BLYP gives ZnPb in Pmma a unit-cell volume of 112.2 Å³ and a number of formula units Z of 2.

EAM (force field) gives Al6AgCuTi4 in #12 (remark: doubtful: it relaxed to a cell whose proportions differ from the given one's by over 8%) a unit-cell volume of 405.6 Å³ and a number of formula units Z of 2.